According to GGA-PBEsol, a 3-fold coordinated fluorine atom in a 2 nm HfO<sub>2</sub> dielectric (1 nm SiO<sub>2</sub> underlayer, +0.4 V dipole) has an equivalent oxide thickness t<sub>eq</sub> of 1.45 nm. According to r2SCAN+rVV10, Sr<sub>3</sub>SbI<sub>3</sub> (Pm-3m, #221) has a mean refractive index change per unit pressure of 28.57 10⁻³ per GPa, a maximum stress-optic coefficient of 29.61 per TPa, a maximum M<sub>2</sub> (longitudinal acoustic mode) of 33.68 10⁻¹⁵ s³/kg and a Brillouin figure (n⁷p²/ρv)_max of 809 10⁻⁹ m² s/kg. At the GGA-PBEsol level, TiMoCN (P3m1, #156) (+1% [0001] uniaxial strain, lateral dimensions fixed) shows a DOS within ~0.2 eV of E<sub>F</sub> of 0.892 states/eV per atom, a mean magnitude of the group velocity on the Fermi surface of 2.581 10⁵ m/s, an E<sub>strained</sub> − E<sub>unstrained</sub> of 1.878 meV per atom and a σ<sub>uniaxial</sub> (tensile > 0) of 5.808 GPa. According to anisotropic Eliashberg theory in r2SCAN, TbSc<sub>4</sub>S<sub>5</sub> (P6<sub>3</sub>/mmc, #194) has an anisotropic Eliashberg T<sub>c</sub> (r2SCAN) of 0.4 K. At the r2SCAN+D4 level, Cu<sub>4</sub>SI<sub>2</sub> (P-3m1, #164) shows a DOS effective mass of electrons m<sub>de</sub> of 0.16 mₑ, a minimum energy separation to the next conduction band for states near the CBM of 2.00 eV, a smallest principal value of the conduction-band effective mass tensor of 0.11 mₑ, a maximum directional electron effective mass of 0.49 mₑ, an energy separation to the next conduction band at the CBM of 2.06 eV and a hole DOS mass of 2.13 mₑ. According to r2SCAN with independent particles and HSE06's gap, at long wavelengths, Rb<sub>2</sub>OTe (P321, #150) has an IPA birefringence Δn(0) in the static limit of 0.045 and a long-wavelength refractive index (IPA) of 1.94. According to PET-MAD-S 1.6 (machine-learned potential), YScGaN<sub>3</sub> (P3m1, #156) has a mean atomic volume of 11.7 Å3/atom. At the r²SCAN level, KNaMg2F6 (Amm2) shows a ρ<sub>calc</sub> of 3.07 g/cm3, an E<sub>hull</sub> (compound itself excluded from the hull) of 26 meV per atom and an atomization energy per atom of 4.58 eV/atom. At the GGA-PBE level, beryllium silicon nitride (P2<sub>1</sub>/m, #11) shows a magnetic moment of 0.00 μ_B/atom. At the r2SCAN+rVV10 level, Zn<sub>3</sub>SiSb<sub>2</sub>Te<sub>2</sub> (P-4m2, #115) shows a mean atomic volume of 27.6 Å3/atom. At the r2SCAN+rVV10 level, Cs3NiO2 (Pnnm) shows a calculated electronic band gap of 0.87 eV. According to r²SCAN, TiMoBe<sub>4</sub> (F-43m, #216) has a shear modulus of elasticity of 115 GPa and an E of 280 GPa.